According to LDA, I_Te in CuSbTe [P2₁3] (1 out of 8) has a DOS within ~0.4 eV of EF of 0.532 states/eV per atom.
According to PBEsol+DMFT, CaPdNiP2 [I-4m2] (+3.6% uniaxial strain along [001]) has a maximum PM-phase persistent d-shell moment of 0.114 Bohr magnetons, a largest instantaneous d-shell magnetic moment of 0.978 Bohr magnetons and a quasi-particle mass in units of the bare band mass of 1.274.
At the HSE level, ordered Cd₀.₂₅Hg₀.₂₅Mg₀.₅S₀.₂₅Se₀.₇₅ [Cm] shows an average distance between Cd and its 4 nearest neighbours of 2.618 Å and an average distance between Hg and its 4 nearest neighbours of 2.632 Å.
According to HSE, Li₃DySe₃ [R-3] (remark: 4f levels left out) has a calculated band gap Eg of 3.40 eV.